DFT results

* AlSb [F-43m]: PBEsol unit cell volume (8 atoms) 236.9 Å³
* FeSi-type OsSi [P213]: PET-OMAD-S (machine-learned potential) conventional cell volume 106.7 Å³, number of atoms in the cell 8
* MoGa₂Si [Cmcm, #63]: r2SCAN unit cell volume 761.8 Å³, number of atoms in the cell 48
* Co2Cu3 [R-3m]: HSEsol conventional cell volume (hexagonal axes, 15 atoms) 171.0 Å³
* In₂TiN₃ [Cmmm, #65]: r²SCAN+SOC unit-cell volume (Z = 4) 283.2 Å³
* Pd₂In₃ [P3̄m1, #164]: r2SCAN unit cell volume (Z = 1) 99.86 Å³, volume per atom 19.97 Å³
* Na2InGaH4 [Amm2]: PET-OMAD-S+D3(BJ) (machine-learned potential) cell volume V 237.8 Å³, number of formula units Z 2, volume per atom 14.86 Å³
* VAg₃Au [Cmcm, #63]: BEEF-vdW (remark: not the ground state; doubtful) volume of the unit cell 349.3 Å³, number of formula units Z 4
* silver aluminum ditelluride [P3m1, #156]: AM05 volume of the unit cell 105.0 Å³, number of atoms in the cell 4, volume per atom 26.25 Å³
* Ba3ZnO [Pm-3m]: PBEsol cell volume V (Z = 1) 154.8 Å³, volume per atom 30.97 Å³
* Sc₃SeS₂ [Immm, #71]: HSE06 unit cell volume (12 atoms) 220.0 Å³, volume per atom 18.34 Å³
* ZnIn2SnO6 [R3]: r²SCAN+rVV10 unit cell volume (hexagonal axes, Z = 3) 358.2 Å³, volume per atom 11.94 Å³
* YSc₄Ru₅ [P4/mmm, #123]: MACE-MPA-0 (machine-learned potential) cell volume 172.9 Å³, number of atoms in the cell 10, volume per atom 17.29 Å³
* KYTi₂O₆ [P4/mmm, #123]: PET-OMAD-S (machine-learned potential) unit cell volume (Z = 1) 113.9 Å³
* TlAlCl2F4 [C2/m]: PBEsol cell volume 259.9 Å³, number of formula units Z 2
* wurtzite BeO [P63mc]: PET-OMAD-S+D3(BJ) (machine-learned potential) unit cell volume 27.03 Å³, number of formula units Z 2